DFT results

| Crystal | Symmetry | Method | Formation energy [eV atom⁻¹] |
|---|---|---|---|
| RuRh₇ | Fm3̄m, cubic | PBEsol | 0.02 |
| tricopper germanide | Pm3̄m, cubic | r²SCAN | 0.03 |
| CuMgF₆ | R3̄, rhombohedral | r²SCAN | -2.19 |
| K₃BAsP | Cc, monoclinic | vdW-DF | -0.57 |